When Al6Ba2CuZn (space group R-3m, rhombohedral) is calculated with OFR2 (remark: doubtful: it includes the strain energy of another functional's geometry), the ΔHf is -0.1 eV/atom. We ran r2SCAN on the (010) surface of GaAlO3 (space group Pna21) (ending in half a plane of O over half a plane of O, Al, Ga2AlO3, O, O, Ga2AlO3, Al and 2 O) and found that its position of filled surface states above the valence band edge is 0.93 eV, its depth of empty surface states below the conduction band minimum is 0.96 eV and its tensile surface stress τ averaged over in-plane directions is 1.7 N/m. When CsGdCdSe3 (space group Cmcm) is calculated with r2SCAN+rVV10, the per-axis rms displacement of Cs atoms from equilibrium at 298 K is 0.157 angstrom, the per-axis rms displacement of Gd atoms from equilibrium at 298 K is 0.105 angstrom, the per-axis rms displacement of Cd atoms from equilibrium at 298 K is 0.121 angstrom and the per-axis rms displacement of Se atoms from equilibrium at 298 K is 0.110 angstrom. When a C_O center in BO8PPb4 (space group P21/c, monoclinic) (site multiplicity 4, Wyckoff letter e, coordinates 0.21 0.72 0.16) is calculated with r2SCAN with HSE06 band edges, the number of unpaired electrons (q = +4) is 0.00, the number of unpaired electrons (q = +3) is 1, the number of unpaired electrons (q = 0) is 0.00, the number of unpaired electrons (q = -1) is 1 and the number of unpaired electrons (q = -2) is 0.00. We ran r2SCAN shifted to the HSE06 gap on O3SnSr (space group C2/c, monoclinic) and found that its photon energy at which the direct absorption coefficient reaches 1 μm⁻¹ is 4.24 eV, its calculated E_onset − Eg is 0.23 eV, its photon energy at which the direct absorption coefficient reaches 10 μm⁻¹ is 5.26 eV, its direct contribution to the absorption coefficient at 589 nm is 0.00 per μm and its ideal solar cell efficiency for a 0.5 μm thick absorber with direct absorption only is 0.0 %. We ran PBEsol on AgAlZr2 (space group P4/mmm, tetragonal) and found that its second-order elastic constant C13 is 95.30 GPa, its second-order elastic constant C33 is 170.4 GPa, its second-order elastic constant C44 is 83.52 GPa, its Poisson's ratio from the Hill-averaged bulk and shear moduli is 0.308, its longitudinal sound velocity vl (polycrystalline) is 5.081 km/s and its isotropic aggregate VS is 2.676 km/s. We ran r2SCAN on Ho3Li4NdSe8 (space group R-3m, rhombohedral) and found that its shortest Li–Se distance is 2.80 angstrom, its shortest Ho–Se distance is 2.85 angstrom and its shortest Nd–Se distance is 2.92 angstrom. When Cs3LaBi2Se6 (space group C2/m) is calculated with r2SCAN shifted to the HSE06 gap with spin–orbit coupling, the n(0) is 2.76, the high-frequency dielectric constant ε∞ is 7.61, the RI at 589 nm is 3.46, the static electronic birefringence is 0.226, the 589 nm birefringence is 0.561 and the photon energy at which the direct absorption coefficient reaches 1 μm⁻¹ is 2.15 eV. When body-centered tetragonal In is calculated with rev-vdW-DF2, the orientation-averaged shear modulus G is 7.06 GPa, the E (polycrystalline average) is 19.9 GPa, the Poisson coefficient ν in the isotropic approximation is 0.412, the second-order elastic constant C11 is 63.2 GPa, the second-order elastic constant C12 is 22.5 GPa and the second-order elastic constant C13 is 31.9 GPa. Experimentally, it has a shear modulus of 3.8 GPa (tetragonal), a Young's modulus of 10.8 GPa (in tension), a Poisson's ratio of 0.45 (298 K), a C11 of 44.5 GPa (single crystal, 293 K), a C12 of 40.06 GPa (tetragonal, single crystal, 300 K, adiabatic) and a C13 of 41.51 GPa (tetragonal, single crystal, 300 K, adiabatic). We ran r2SCAN+rVV10 on C6H12N2S2 (space group P21/c, monoclinic) and found that its electron effective mass m* along a direction tilted 4° from the reciprocal axis a* is 1.2 m0, its electron effective mass along the b axis is 3.4 m0 and its effective mass mn* for electrons 4° away from the c axis is 11 m0. We ran r2SCAN+rVV10 on CdF2(110) with a Mo(110) overlayer (remark: this method failed a lab check: a work of adhesion's change between two substrates) and found that its ideal work of separation (W_sep) is 1.79 J/m², its min(W_sep, 2γ_metal) is 1.79 J/m² and its contact angle (CA) is 118 deg. When Ga2AlBSb4 (space group P-42m) is calculated with LDA, the lowest ω_opt(Γ) (< 0 if imaginary) is 54.75 cm-1.